- K3GaS3 in P21/c: r2SCAN+rVV10 bulk modulus K 23 GPa
- UCo3 in R-3m: r²SCAN net magnetization 0.34 μ_B/atom